crystal; space group; theory; result
RhPdAl2; P4/mmm; r2SCAN meta-GGA; "main component Vzz of the EFG tensor at Rh 2.74 ×10²¹ V/m²; Rh-site field-gradient asymmetry parameter 0.00; main component Vzz of the EFG tensor at Pd 0.93 ×10²¹ V/m²; Pd-site field-gradient asymmetry parameter 0.00; magnitude of e²qQ/h at the Pd site 14.9 MHz; highest NQR transition frequency for Pd 4.46 MHz"
Y3Co2; Cmmm; r2SCAN meta-GGA; "main component Vzz of the EFG tensor at Co -3.74 ×10²¹ V/m²; Co-site field-gradient asymmetry parameter 0.12; magnitude of e²qQ/h at the Co site 38.0 MHz; highest NQR transition frequency for Co 8.13 MHz"
BaAgGe; Pmma; r2SCAN meta-GGA; "main component Vzz of the EFG tensor at Ba -4.14 ×10²¹ V/m²; Ba-site field-gradient asymmetry parameter 0.66; magnitude of e²qQ/h at the Ba site 23.6 MHz; highest NQR transition frequency for Ba 12.6 MHz; main component Vzz of the EFG tensor at Ag 13.8 ×10²¹ V/m²; Ag-site field-gradient asymmetry parameter 0.82"
BaCu4S4; I4/m; r2SCAN meta-GGA; "main component Vzz of the EFG tensor at Ba 3.46 ×10²¹ V/m²; Ba-site field-gradient asymmetry parameter 0.00; magnitude of e²qQ/h at the Ba site 19.8 MHz; highest NQR transition frequency for Ba 9.88 MHz; main component Vzz of the EFG tensor at Cu 2.09 ×10²¹ V/m²; Cu-site field-gradient asymmetry parameter 0.77"
Ba2HgCrO6; P-1; r2SCAN meta-GGA; "main component Vzz of the EFG tensor at Cr -1.69 ×10²¹ V/m²; Cr-site field-gradient asymmetry parameter 0.57; magnitude of e²qQ/h at the Cr site 6.12 MHz; highest NQR transition frequency for Cr 3.22 MHz"
BaNi12P6; R-3m; r2SCAN meta-GGA; "main component Vzz of the EFG tensor at Ba 1.65 ×10²¹ V/m²; Ba-site field-gradient asymmetry parameter 0.00; magnitude of e²qQ/h at the Ba site 9.42 MHz; highest NQR transition frequency for Ba 4.71 MHz; main component Vzz of the EFG tensor at P 1.17 ×10²¹ V/m²; P-site field-gradient asymmetry parameter 0.61"
Hf2MnAl3; R-3m; r2SCAN meta-GGA; "main component Vzz of the EFG tensor at Hf 2.18 ×10²¹ V/m²; Hf-site field-gradient asymmetry parameter 0.03; magnitude of e²qQ/h at the Hf site 178 MHz; highest NQR transition frequency for Hf 38.1 MHz; main component Vzz of the EFG tensor at Mn 0.94 ×10²¹ V/m²; Mn-site field-gradient asymmetry parameter 0.24"
Ca2RhPt3Ge4; P-4m2; r2SCAN meta-GGA; "main component Vzz of the EFG tensor at Ca 1.09 ×10²¹ V/m²; Ca-site field-gradient asymmetry parameter 0.07; magnitude of e²qQ/h at the Ca site 1.07 MHz; highest NQR transition frequency for Ca 0.230 MHz; Rh-site field-gradient asymmetry parameter 0.00"
NaPbBi; Cmc21; r2SCAN+rVV10; "main component Vzz of the EFG tensor at Bi 18.7 ×10²¹ V/m²; Bi-site field-gradient asymmetry parameter 0.12; magnitude of e²qQ/h at the Bi site 191 MHz; highest NQR transition frequency for Bi 31.8 MHz"
Ni2Cu2Zn3; Cmmm; r2SCAN meta-GGA; "main component Vzz of the EFG tensor at Ni 3.59 ×10²¹ V/m²; Ni-site field-gradient asymmetry parameter 0.06; magnitude of e²qQ/h at the Ni site 14.1 MHz; highest NQR transition frequency for Ni 7.03 MHz; main component Vzz of the EFG tensor at Cu -1.99 ×10²¹ V/m²; Cu-site field-gradient asymmetry parameter 0.01"
FeCrO2F2; Pmm2; r2SCAN+U+rVV10; "main component Vzz of the EFG tensor at Fe 2.62 ×10²¹ V/m²; Fe-site field-gradient asymmetry parameter 0.31; main component Vzz of the EFG tensor at Cr -2.68 ×10²¹ V/m²; Cr-site field-gradient asymmetry parameter 0.71; magnitude of e²qQ/h at the Cr site 9.71 MHz; highest NQR transition frequency for Cr 5.25 MHz"
C16H10F8I2O3S; P-1; r2SCAN+rVV10; "main component Vzz of the EFG tensor at S -20.7 ×10²¹ V/m²; S-site field-gradient asymmetry parameter 0.44; magnitude of e²qQ/h at the S site 34.7 MHz; highest NQR transition frequency for S 17.9 MHz"
Sc6Pd5Sn; Cmmm; r2SCAN meta-GGA; "main component Vzz of the EFG tensor at Sn 1.92 ×10²¹ V/m²; Sn-site field-gradient asymmetry parameter 0.03"
MgPd6Pt2; P42/mnm; r2SCAN meta-GGA; "main component Vzz of the EFG tensor at Mg 0.33 ×10²¹ V/m²; Mg-site field-gradient asymmetry parameter 0.46; magnitude of e²qQ/h at the Mg site 1.61 MHz; highest NQR transition frequency for Mg 0.464 MHz"
TaVPdAu; P4mm; r2SCAN meta-GGA; "main component Vzz of the EFG tensor at Ta 9.59 ×10²¹ V/m²; Ta-site field-gradient asymmetry parameter 0.02; magnitude of e²qQ/h at the Ta site 735 MHz; highest NQR transition frequency for Ta 157 MHz; main component Vzz of the EFG tensor at V 1.68 ×10²¹ V/m²; V-site field-gradient asymmetry parameter 0.10"
C14H15N3O4S; P-1; r2SCAN+rVV10; "main component Vzz of the EFG tensor at S 20.7 ×10²¹ V/m²; S-site field-gradient asymmetry parameter 0.69; magnitude of e²qQ/h at the S site 34.8 MHz; highest NQR transition frequency for S 18.8 MHz"
ErNi10Si2; P4/nmm; r2SCAN meta-GGA; "main component Vzz of the EFG tensor at Si -3.05 ×10²¹ V/m²; Si-site field-gradient asymmetry parameter 0.59"
Ca2Rh3Ga; R-3m; r2SCAN meta-GGA; "main component Vzz of the EFG tensor at Ca -0.01 ×10²¹ V/m²; main component Vzz of the EFG tensor at Rh -8.23 ×10²¹ V/m²; Rh-site field-gradient asymmetry parameter 0.31; main component Vzz of the EFG tensor at Ga -8.11 ×10²¹ V/m²; Ga-site field-gradient asymmetry parameter 0.00; magnitude of e²qQ/h at the Ga site 33.5 MHz"
Y4ZnSeS2; P2/m; r2SCAN meta-GGA; "main component Vzz of the EFG tensor at Zn 5.00 ×10²¹ V/m²; Zn-site field-gradient asymmetry parameter 0.24; magnitude of e²qQ/h at the Zn site 14.8 MHz; highest NQR transition frequency for Zn 4.38 MHz; main component Vzz of the EFG tensor at Se 3.70 ×10²¹ V/m²; Se-site field-gradient asymmetry parameter 0.59"
LaEuPt2; Amm2; r2SCAN meta-GGA; "main component Vzz of the EFG tensor at La 1.92 ×10²¹ V/m²; La-site field-gradient asymmetry parameter 0.51; magnitude of e²qQ/h at the La site 9.55 MHz; highest NQR transition frequency for La 1.99 MHz"
LuBiO3; C2/c; r2SCAN meta-GGA; "main component Vzz of the EFG tensor at Bi -51.0 ×10²¹ V/m²; Bi-site field-gradient asymmetry parameter 0.45; magnitude of e²qQ/h at the Bi site 521 MHz; highest NQR transition frequency for Bi 85.4 MHz"
LaCoGe3; I4mm; r2SCAN meta-GGA; "main component Vzz of the EFG tensor at La 0.84 ×10²¹ V/m²; La-site field-gradient asymmetry parameter 0.00; magnitude of e²qQ/h at the La site 4.19 MHz; highest NQR transition frequency for La 0.898 MHz; main component Vzz of the EFG tensor at Co -2.98 ×10²¹ V/m²; Co-site field-gradient asymmetry parameter 0.00"
ZnTa4Te4Se4; F-43m; r2SCAN+rVV10; "main component Vzz of the EFG tensor at Zn 0.00 ×10²¹ V/m²; main component Vzz of the EFG tensor at Ta 1.56 ×10²¹ V/m²; Ta-site field-gradient asymmetry parameter 0.00; magnitude of e²qQ/h at the Ta site 119 MHz; highest NQR transition frequency for Ta 25.6 MHz; main component Vzz of the EFG tensor at Te 5.06 ×10²¹ V/m²"
MoPd4Au; Pmmm; r2SCAN meta-GGA; "main component Vzz of the EFG tensor at Mo 4.12 ×10²¹ V/m²; magnitude of e²qQ/h at the Mo site 2.19 MHz; highest NQR transition frequency for Mo 0.658 MHz"